Computed values

crystal, symmetry, case, theory, remark, result, observed
1L MoSSe (Se side down) in contact with NbN(100), -, -, r²SCAN+rVV10 with HSE06 band edges, "this method failed a lab check: a barrier's change between two contacts, against spectra", ΦBn 0.352 eV; ΦBp 1.60 eV, -
ZnGa2STe2Se, P1, +1.6% biaxial strain in the (100) plane, PBEsol, doubtful, static k value 12, -
TlSrTiBr6, Cc, -, r²SCAN+U+rVV10, -, VBM offset between the two spin channels 0.75 eV; energy of the other spin channel's band edge above the conduction band minimum 0.66 eV, -
Sr2AuO2F, R-3m, -, HSE06, -, "calculated smallest direct band-gap energy Eg,dir 3.91 eV; calculated Eg (with SOC) 3.72 eV; calculated minimum direct band gap with spin-orbit coupling 3.74 eV", -
Ca4V2O9, P-3c1, -, GW (G₀W₀@r²SCAN), -, Z(VBM) 0.72; Z(CBM) 0.72, -
Fm-3m Au(110) on Ia-3 Mg3P2(110), -, -, r²SCAN+rVV10, -, shortest distance across the interface 2.36 Å; interfacial dipole shift 0.875 eV, -
a-Ag15As15Sb20Se50, -, -, r²SCAN+rVV10, a learned potential made the glass, harmonic lattice specific heat CV at 500 K 0.270 kJ/(kg K); harmonic lattice specific heat CV at 600 K 0.271 kJ/(kg K), -
"F-43m CuBr(110) on Fd-3m Ge(110), fit 2", -, -, HSE06, this method missed its lab check, valence band offset Ev(CuBr) − Ev(Ge) -0.55 eV; conduction band offset Ec(CuBr) − Ec(Ge) 0.92 eV, "the interface of Ge with CuBr: valence band offset = 0.7 eV (in size, photoemission), conduction band offset = 1.6 eV (CuBr's edge is the higher, photoemission)"
LaPd4Te2, P42/mnm, -, r2SCAN, -, mean imaginary dielectric constant ε₂ due to interband transitions at wavelengths of 800 to 2500 nm 21, -
C6H6AgClO4, Cmcm, -, r²SCAN+rVV10, -, average second-order on-site IFC of Ag atoms 38 N/m; average second-order on-site IFC of H atoms 230 N/m; average second-order on-site IFC of C atoms 780 N/m; average second-order on-site IFC of O atoms 333 N/m; average second-order on-site IFC of Cl atoms 1264 N/m, -
Cs2HgZrSe4, Fddd, -, r²SCAN+rVV10, -, energy above the convex hull 37 meV per atom; cohesion energy 3.65 eV per atom; density ρ 4.99 g/cc; formation energy per atom including spin-orbit coupling -1.269 eV per atom, -
Lu5Y11O24, P1, -, r²SCAN shifted to the HSE06 gap, -, direct-transition absorption onset at α = 1 × 10⁴ cm⁻¹ 5.67 eV; calculated offset of the absorption onset above the band gap 0.09 eV; direct-transition absorption onset at α = 10 × 10⁴ cm⁻¹ 6.52 eV; α_dir(589 nm) 0.00 per μm; ideal PCE at 0.5 μm absorber thickness (direct transitions only) 0.0 %, -
Hf5Ni4Ge, P4/mmm, -, PBEsol, -, mean atomic volume 16 Å³/atom, -
C18H10Cl2N2O2, P-1, -, r²SCAN+rVV10, -, stiffness matrix element C44 12.4 GPa; stiffness matrix element C55 8.4 GPa; stiffness matrix element C66 11.7 GPa; stiffness matrix element C14 1.9 GPa; stiffness matrix element C15 -0.5 GPa; stiffness matrix element C16 1.5 GPa, -
Sr2CoReO6, P2_1/c, -, HSE06, -, "calculated smallest direct band-gap energy Eg,dir 1.03 eV", -
CrMn, Imma, -, r2SCAN, -, E_form 0.0 eV per atom, -
La3Fe2, C2/m, -, r2SCAN, -, maximum spin moment within an atomic sphere 2.73 Bohr magnetons, -
ZrGe2 on InP(001), -, -, r²SCAN with HSE06 band edges, this method failed a lab check: a barrier's change between two contacts on one III–V crystal; this method failed a lab check: a barrier's change between two nitrides or other such compounds on Si or Ge, ΦBn 0.19 eV; ΦBp 1.15 eV, -
MgZnSnSe4, I-4, calculated at 600 K, r²SCAN+rVV10, -, lattice thermal conductivity 2.3 W m-1 K-1; κL (isotopically pure) 2.3 W m-1 K-1; lattice thermal conductivity at a grain size of 100 nm 1.6 W m-1 K-1; lattice contribution to the thermal diffusivity 1.5 mm²/s; volumetric heat capacity at constant volume 1.55 MJ/(m³ K); heat-capacity-weighted mean anharmonic linewidth relative to frequency (%) 2.9, -
TmH2Br, R-3m, -, r²SCAN+rVV10, -, Tm 5d electron count per atom (filled states) 2.0; H 1s electron count per atom (filled states) 1.2; occupied H 1s band center relative to the valence band maximum -4.32 eV; Br 4p electron count per atom (filled states) 5.3; occupied Br 4p band center relative to the valence band maximum -3.76 eV, -
Ga2TeS2, I4_1md, -, r2SCAN, -, net magnetic moment μ 0.0 μB per atom, -
LaPdSn2, P2_1/m, -, r2SCAN, -, DOS at EF with SOC 0.40 per eV per atom, -
Cu3Au-type TiPt3, -, "rhodium on the platinum site, on 1 of 24 sublattice sites", HSE06, doubtful: it includes the strain energy of another functional's geometry, ΔE_sub -0.2 eV, -
Mg2ScTaO6, R3, "zirconium on the scandium site, on 1 of 4 sublattice sites", HISS, doubtful: the cell isn't fully relaxed, calculated widest band gap in the vicinity of the Fermi level 6.295 eV; calculated energy gap between occupied and unoccupied states 0.263 eV; total magnetization of the cell 1 Bohr magnetons; largest single-site spin moment (m_max) 0.148 Bohr magnetons, -
VWF6, R-3, -, r²SCAN+U, -, size of the spin moment per vanadium atom with spin-orbit interaction included 2.19 Bohr magnetons; size of the spin moment per tungsten atom with spin-orbit interaction included 1.03 Bohr magnetons; net spin magnetisation including spin-orbit coupling 4.95 μB per formula unit, -
C12H26Cl2N2O2, P-1, -, r²SCAN+rVV10, -, stiffness matrix element C24 -4.9 GPa; stiffness matrix element C25 3.1 GPa; stiffness matrix element C26 -2.8 GPa; stiffness matrix element C34 -4.1 GPa; stiffness matrix element C35 2.3 GPa; stiffness matrix element C36 -3.0 GPa, -
LaRuGe, P4/nmm, -, r2SCAN, -, stiffness matrix element C11 166 GPa; stiffness matrix element C12 69.8 GPa; stiffness matrix element C13 39.5 GPa; stiffness matrix element C33 83.4 GPa; stiffness matrix element C44 19.0 GPa; stiffness matrix element C66 89.5 GPa, -
Ca2Al2Te5, P-3m1, -, rev-vdW-DF2, -, mean atomic volume 33 Å³/atom, -
Ba4Sr8Ca (0001) surface, R-3m, terminated by half a plane of Ca over Sr, r2SCAN, -, work function Φ 2.6 eV, -
1L ZrNCl in contact with 1T-TaS2, -, -, r²SCAN+rVV10, -, Wad (unrelaxed) 0.240 J/m2; monolayer–substrate separation 3.28 Å; contact work function 5.20 eV; change in E_vac after adding the 2D layer -0.0222 eV, -
LaCu5, F-43m, -, r2SCAN, -, intraband plasma frequency 3.78 eV; RMS Fermi velocity 4.65 ×10⁵ m/s; ρ0λ product 17.2 ×10⁻¹⁶ Ω m², -
HoSI, Pmmn, -, r²SCAN+rVV10, -, Pugh ratio (K/G) 1.42; longitudinal wave velocity 2.85 km s⁻¹; shear-wave speed cs 1.72 km s⁻¹; average speed of sound 1.90 km s⁻¹; T_Debye 176 K; minimum lattice thermal conductivity 0.34 W m-1 K-1, -